DFT results

[DFT (r2SCAN)] Mg3VRh4 (R-3m): unit cell volume (hexagonal axes) = 343.2 Å³, number of atoms in the cell = 24
[DFT (PBEsol)] bismuth niobate (BiNbO4) (I41/a): unit cell volume = 317.1 Å³, number of formula units Z = 4
[PBE+D3(BJ)] NbMoS3Se (P3m1): unit cell volume = 111.5 Å³, number of atoms in the cell = 6
[rev-vdW-DF2] Cu3GeO4 (Cm): unit cell volume = 179.2 Å³, number of formula units Z = 2